First-principles data

formula & symmetry & functional & remark & result \\
\hline
L12 La$_{3}$In & - & RPBE & - & cell volume (4 atoms) 136.3 Å³ \\
monoclinic Mg$_{2}$CdZnSe$_{4}$ & #8 & HSE06 & - & cell volume 419.2 Å³; number of formula units Z 2 \\
trigonal ZrNbCSn & #164 & PET-MAD-S 1.6 (machine-learned potential) & - & cell volume 136.6 Å³; number of atoms in the cell 8 \\
rhombohedral IrCu$_{3}$ & #166 & r2SCAN & - & cell volume (hexagonal axes) 149.0 Å³; number of atoms in the cell 12 \\
orthorhombic LiIrPd$_{3}$CdZn$_{2}$ & #67 & r2SCAN & - & cell volume 458.6 Å³; number of atoms in the cell 32; volume per atom 14.33 Å³ \\
HfNb3C2P2 & P3m1 & PET-MAD-S 1.6 (machine-learned potential) & - & cell volume (8 atoms) 111.8 Å³ \\
monoclinic Hf$_{5}$Ti$_{2}$B$_{2}$ & #12 & r2SCAN & - & cell volume 310.3 Å³; number of atoms in the cell 18 \\
tetragonal Yb$_{2}$InSi$_{2}$ & #127 & r2SCAN & - & cell volume (Z = 2) 215.4 Å³ \\
cubic Ti$_{4}$Ni$_{2}$O & #227 & r2SCAN0 & - & cell volume 1427 Å³; number of atoms in the cell 112 \\
cubic Pd & #225 & r2SCAN & - & cell volume (4 atoms) 59.91 Å³ \\
KInSe2 & C2/c & r2SCAN0 & - & cell volume 2037 Å³; number of atoms in the cell 64; volume per atom 31.83 Å³ \\
monoclinic K$_{6}$Yb$_{3}$P$_{5}$S$_{20}$ & #15 & r2SCAN+D4 & - & cell volume 7589 Å³; number of formula units Z 8; volume per atom 27.90 Å³ \\
sperrylite (PtAs$_{2}$) & - & PET-OMat-S (machine-learned potential) & - & cell volume (Z = 4) 222.8 Å³ \\
monoclinic CaNb$_{2}$O(P$_{4}$O$_{13}$)(P$_{2}$O$_{7}$) & #12 & r2SCAN & - & cell volume (Z = 4) 1754 Å³ \\
tetragonal Zr$_{4}$RhGe & #97 & PBEsol & - & cell volume 230.4 Å³; number of atoms in the cell 12 \\
hexagonal CaYSe$_{2}$ & #194 & SevenNet-l3i5 (machine-learned potential) & - & cell volume (Z = 2) 203.6 Å³ \\
cubic CaPbF$_{6}$ & #225 & SevenNet-l3i5 (machine-learned potential) & - & cell volume 663.3 Å³; number of formula units Z 4; volume per atom 20.73 Å³ \\
WAs2 & Cmc21 & OFR2 & - & cell volume (Z = 4) 203.6 Å³ \\
scheelite-type CaMoO4 & I41/a & revPBE & - & cell volume 336.2 Å³; number of formula units Z 4 \\
cristobalite-type BPO$_{4}$ & - & LDA & - & cell volume (12 atoms) 122.9 Å³; volume per atom 10.24 Å³ \\
monoclinic NaLi$_{3}$Au$_{2}$Bi$_{2}$ & #6 & r2SCAN & - & cell volume 182.2 Å³; number of formula units Z 1 \\
rhombohedral NiAg & #166 & PBEsol & - & cell volume (hexagonal axes, Z = 3) 81.18 Å³ \\
tetragonal CsRbMnHgF$_{6}$ & #129 & PBE+U & doubtful & cell volume 360.4 Å³; number of formula units Z 2; volume per atom 18.02 Å³ \\
cubic AgTaO$_{3}$ & - & PBE & - & cell volume 63.77 Å³; number of atoms in the cell 5 \\